Calculated properties

At the r²SCAN+U level, Co₃ZnO₇ (R3̄) shows an isochoric heat capacity (50 K) of 16 J/(mol K), an isochoric heat capacity (100 K) of 55 J/(mol K), an isochoric heat capacity (200 K) of 135 J/(mol K), an isochoric heat capacity (298 K) of 189 J/(mol K), an isochoric heat capacity (600 K) of 248 J/(mol K) and an isochoric heat capacity (1000 K) of 264 J/(mol K).
At the r²SCAN level, La2CoGa (Cmcm) shows an energy above hull of 139 meV/atom, a cohesive energy of 4.10 eV/atom, a states at Fermi level of 0.65 per eV per atom, an unenhanced Sommerfeld coefficient of 6.08 mJ/(mol K²) and a density of 6.78 g/cm³.
According to r²SCAN, PtIr₅ (Cmmm) has an energy above hull of 46 meV/atom, a cohesive energy of 6.84 eV/atom, a states at Fermi level of 1.03 per eV per atom, an unenhanced Sommerfeld coefficient of 14.58 mJ/(mol K²), a density of 22.24 g/cm³ and a formation energy with spin-orbit coupling of 0.051 eV/atom.
According to r²SCAN, InZn₂Au₄ (Cmcm) has an energy above hull of 78 meV/atom, a cohesive energy of 2.86 eV/atom, a states at Fermi level of 0.26 per eV per atom, an unenhanced Sommerfeld coefficient of 4.20 mJ/(mol K²), a density of 13.77 g/cm³ and a formation energy with spin-orbit coupling of -0.149 eV/atom.
According to r²SCAN, CaCoRuC2 (I-4m2) has an energy above hull of 173 meV/atom, a cohesive energy of 5.63 eV/atom, a states at Fermi level of 0.36 per eV per atom, an unenhanced Sommerfeld coefficient of 4.20 mJ/(mol K²) and a density of 5.80 g/cm³.
As measured, Ni2YB2C (I4/mmm) has a Sommerfeld coefficient of 19.02 mJ/(mol K²) (single crystal, normal state, heat capacity). According to PBEsol+DMFT, Ni₂YB₂C (I4/mmm) has an electronic heat capacity coefficient γ of 8.070 mJ/(mol K²).
At the r²SCAN level, Sn₂La₅Ge₂ (Cmce) shows an energy above hull of 40 meV/atom, a cohesive energy of 4.68 eV/atom, a states at Fermi level of 0.34 per eV per atom, an unenhanced Sommerfeld coefficient of 7.20 mJ/(mol K²), a density of 6.32 g/cm³ and a formation energy with spin-orbit coupling of -0.914 eV/atom.
According to r²SCAN, Cu₂BaSi₃ (Cmcm) has an energy above hull of 82 meV/atom, a cohesive energy of 4.19 eV/atom, a states at Fermi level of 0.36 per eV per atom, an unenhanced Sommerfeld coefficient of 5.10 mJ/(mol K²) and a density of 5.08 g/cm³.
At the r²SCAN+rVV10 level, SnPbTe₂ (R3m) shows a vibrational entropy (50 K) of 49.6 J/(mol K), a vibrational entropy (100 K) of 104.4 J/(mol K), a vibrational entropy (200 K) of 169.2 J/(mol K), a vibrational entropy (298 K) of 208.4 J/(mol K), a vibrational entropy (600 K) of 277.6 J/(mol K) and a vibrational entropy (1000 K) of 328.4 J/(mol K).
At the PBEsol+DMFT level, SnNiCu₂ (P4/mmm) (-3% axial strain in the [110] direction) shows an electronic heat capacity coefficient γ of 4.208 mJ/(mol K²).
According to r²SCAN, In₂Ba₆P (P2₁/c) has an energy above hull of 64 meV/atom, a cohesive energy of 2.85 eV/atom, a states at Fermi level of 0.34 per eV per atom, an unenhanced Sommerfeld coefficient of 7.20 mJ/(mol K²) and a density of 4.24 g/cm³.
According to r²SCAN+rVV10, VLaSb₃ (Pbcm) has an energy above hull of 0.0 meV/atom, a cohesive energy of 4.25 eV/atom, a states at Fermi level of 0.40 per eV per atom, an unenhanced Sommerfeld coefficient of 4.70 mJ/(mol K²), a density of 7.13 g/cm³ and a formation energy with spin-orbit coupling of -0.742 eV/atom.
According to r²SCAN, Sn₂In₃IrCa₃ (P6̄2m) has an energy above hull of 30 meV/atom, a cohesive energy of 3.62 eV/atom, a states at Fermi level of 0.68 per eV per atom, an unenhanced Sommerfeld coefficient of 14.31 mJ/(mol K²), a density of 6.59 g/cm³ and a formation energy with spin-orbit coupling of -0.604 eV/atom.
At the r²SCAN level, Ag₂YSr (Amm2) shows an energy above hull of 82 meV/atom, a cohesive energy of 3.14 eV/atom, a states at Fermi level of 0.60 per eV per atom, an unenhanced Sommerfeld coefficient of 5.68 mJ/(mol K²) and a density of 5.93 g/cm³.
At the r²SCAN+rVV10 level, BaHfAs2 (R-3m) shows an energy above hull of 0.0 meV/atom, a cohesive energy of 5.05 eV/atom, a states at Fermi level of 0.12 per eV per atom, an unenhanced Sommerfeld coefficient of 1.16 mJ/(mol K²), a density of 7.36 g/cm³ and a formation energy with spin-orbit coupling of -1.289 eV/atom.
At the PBEsol+DMFT level, CoNiAl6 (R3m) shows an electronic heat capacity coefficient γ of 25.272 mJ/(mol K²).
According to r²SCAN, Ir₄Sr₂GeSb₃ (P4̄m2) has an energy above hull of 44 meV/atom, a cohesive energy of 4.95 eV/atom, a states at Fermi level of 0.40 per eV per atom, an unenhanced Sommerfeld coefficient of 9.3 mJ/(mol K²), a density of 10.83 g/cm³ and a formation energy with spin-orbit coupling of -0.571 eV/atom.
At the r²SCAN level, CuPtRhTa (I4̄m2) shows an energy above hull of 0.0 meV/atom, a cohesive energy of 6.34 eV/atom, a states at Fermi level of 0.37 per eV per atom, an unenhanced Sommerfeld coefficient of 3.52 mJ/(mol K²), a density of 15.61 g/cm³ and a formation energy with spin-orbit coupling of -0.601 eV/atom.
According to a learned potential, quasi-harmonic to first order, at constant pressure, on a structure that the potential relaxed and DFT didn't, ScKCs₂F₆ (Fm3̄m) has a heat capacity at constant pressure at 300 K by a learned potential of 233 J/(mol K).
At the r²SCAN+U level, IrCoAgF₆ (P3̄1c) shows an isochoric heat capacity (50 K) of 51.3 J/(mol K), an isochoric heat capacity (100 K) of 101.7 J/(mol K), an isochoric heat capacity (200 K) of 163.8 J/(mol K), an isochoric heat capacity (298 K) of 190.8 J/(mol K), an isochoric heat capacity (600 K) of 215.1 J/(mol K) and an isochoric heat capacity (1000 K) of 220.5 J/(mol K).
According to PBEsol+DMFT, Nb₂W₂SSe₇ (P3m1) has an electronic heat capacity coefficient γ of 15.89 mJ/(mol K²).
According to r²SCAN, PdPb₂ with 4/8 of the Pd sublattice occupied by Ni and 3/16 of the Pb sublattice by Zn (remark: it fails the test of stability) has a volume change on forming from the elements of -7.16 %, a heat of formation of -0.0406 eV/atom and an energy above competing phases of 0.1377 eV/atom.
According to r²SCAN+U, VCrGa₂O₆ (R3) has a vibrational entropy (50 K) of 5 J/(mol K), a vibrational entropy (100 K) of 27 J/(mol K), a vibrational entropy (200 K) of 94 J/(mol K), a vibrational entropy (298 K) of 158 J/(mol K), a vibrational entropy (600 K) of 305 J/(mol K) and a vibrational entropy (1000 K) of 426 J/(mol K).
At the r²SCAN level, CuCePbS₄ (P2₁/m) shows an energy above hull of 48 meV/atom, a cohesive energy of 4.33 eV/atom, a states at Fermi level of 0.37 per eV per atom, an unenhanced Sommerfeld coefficient of 6.09 mJ/(mol K²), a density of 5.92 g/cm³ and a formation energy with spin-orbit coupling of -1.080 eV/atom.
According to r²SCAN+U, spiroffite-type Co₂Te₃O₈ has an isochoric heat capacity (50 K) of 49 J/(mol K), an isochoric heat capacity (100 K) of 118 J/(mol K), an isochoric heat capacity (200 K) of 207 J/(mol K), an isochoric heat capacity (298 K) of 254 J/(mol K), an isochoric heat capacity (600 K) of 302 J/(mol K) and an isochoric heat capacity (1000 K) of 316 J/(mol K).
At the r²SCAN, quasi-harmonic to first order, at constant pressure, with the electrons' part, if any level, L12 TaRh3 (Pm-3m) shows a heat capacity at constant pressure at 300 K by r2SCAN of 97.2 J/(mol K).
At the r²SCAN level, ordered Sc₁.₅Al₀.₅N (P6₃/mmc) shows an energy above hull of 59 meV/atom, a cohesive energy of 5.78 eV/atom, a states at Fermi level of 0.35 per eV per atom, an unenhanced Sommerfeld coefficient of 2.49 mJ/(mol K²) and a density of 3.62 g/cm³.
In the lab, VLuO3 (Pnma) shows a heat capacity of 99.6 J/(mol K) (298 K). According to r²SCAN+U, VLuO₃ (Pnma) has an isochoric heat capacity (50 K) of 14.5 J/(mol K), an isochoric heat capacity (100 K) of 36.5 J/(mol K), an isochoric heat capacity (200 K) of 74.5 J/(mol K), an isochoric heat capacity (298 K) of 95.5 J/(mol K), an isochoric heat capacity (600 K) of 116.0 J/(mol K) and an isochoric heat capacity (1000 K) of 121.5 J/(mol K).
According to r²SCAN+rVV10, Y₅Ge₂Sb₂ (Cmce) has an energy above hull of 5 meV/atom, a cohesive energy of 5.10 eV/atom, a states at Fermi level of 0.77 per eV per atom, an unenhanced Sommerfeld coefficient of 16.29 mJ/(mol K²), a density of 5.86 g/cm³ and a formation energy with spin-orbit coupling of -1.168 eV/atom.
At the r²SCAN level, InAuNi₂ (I4̄m2) shows an energy above hull of 108 meV/atom, a cohesive energy of 3.81 eV/atom, a states at Fermi level of 0.50 per eV per atom, an unenhanced Sommerfeld coefficient of 4.76 mJ/(mol K²), a density of 12.33 g/cm³ and a formation energy with spin-orbit coupling of -0.048 eV/atom.
At the r²SCAN, quasi-harmonic to first order, at constant pressure, with the electrons' part, if any level, Ho₂SeS₂ (Immm) shows a heat capacity at constant pressure at 300 K by r2SCAN of 117.5 J/(mol K).
At the r²SCAN level, Co₄Ba₃Ge₄ (I4̄3m) shows an energy above hull of 222 meV/atom, a cohesive energy of 3.90 eV/atom, a states at Fermi level of 0.45 per eV per atom, an unenhanced Sommerfeld coefficient of 11.7 mJ/(mol K²) and a density of 6.66 g/cm³.